{"compound": "CoCuAl4", "space_group": "R-3m", "method": "PBEsol", "volume [Å³ per atom]": 15.2}
{"compound": "Ta2GaC MAX phase", "space_group": "#194", "system": "Zr_Ta center, sublattice concentration 1/16", "method": "r2SCAN", "substitution energy [eV]": -0.64}
{"compound": "Mo2VSe2Te4", "space_group": "#156", "system": "+2% equibiaxial strain in (0001)", "method": "PBEsol+DMFT", "largest lasting moment of a d shell in the paramagnet [μB]": 0.798, "largest instantaneous moment of a d shell [μB]": 1.950, "mass enhancement of the quasiparticles": 1.701}
{"compound": "brannerite CdV2O6", "method": "r²SCAN shifted to the HSE06 gap", "onset of direct absorption at 1 per μm [eV]": 3.77, "calculated onset above band gap [eV]": 0.08, "onset of direct absorption at 10 per μm [eV]": 4.21, "direct absorption at 589 nm [per μm]": 0.00, "efficiency of an ideal solar cell 0.5 μm thick by direct absorption [%]": 0.3}
{"compound": "La3Mg2Pt3In", "space_group": "#38", "method": "r2SCAN", "states at Fermi level with spin-orbit coupling [per eV per atom]": 0.70}
{"compound": "ordered Mg0.5Hg0.5Se", "space_group": "#31", "system": "electron carriers", "method": "HSE06+SOC", "Seebeck coefficient at 300 K (doping 1e+18 per cm³) [μV/K]": -243, "Seebeck coefficient at 300 K (doping 1e+19 per cm³) [μV/K]": -88, "Seebeck coefficient at 300 K (doping 1e+20 per cm³) [μV/K]": -24}
{"compound": "CaTmCuSe2S", "space_group": "Cmcm", "method": "r2SCAN", "remark": "4f levels left out", "energy above hull [meV/atom]": 0.0, "density [g/cm³]": 5.94}
{"compound": "ScMnFeSi2", "space_group": "#119", "method": "r2SCAN", "unscreened plasma energy of free electrons [eV]": 3.62, "least unscreened plasma energy over polarisations [eV]": 3.16, "lowest plasmon [eV]": 18.37, "plasmonic quality −ε1/ε2 at 633 nm": 0.01, "sunlight absorbed by an opaque piece [%]": 45, "daylight through a 10 nm film [%]": 28}
{"compound": "Ga4Al4PAs7", "space_group": "R3", "system": "Sn substituting for Al (site 2 of 2), 1 in 8", "method": "LDA", "remark": "doubtful", "net spin moment of the cell [μB]": 0.001, "largest spin moment on one atom [μB]": 0.000}
{"compound": "Co13Pt3", "space_group": "#38", "system": "double counting: fixed, kelvin: 600", "method": "r²SCAN+DMFT at 600 K with a fixed double counting, paramagnetic", "paramagnet's gap by DMFT [eV]": 0.0}
{"compound": "Y2TiVO6", "space_group": "#14", "method": "r²SCAN+U", "energy above hull [meV/atom]": 0.0, "density [g/cm³]": 5.39}
{"compound": "Zn9Be2Mn2As2Te10", "space_group": "#115", "method": "HSE06", "calculated least direct gap [eV]": 1.45, "calculated band gap with spin-orbit coupling [eV]": 1.39}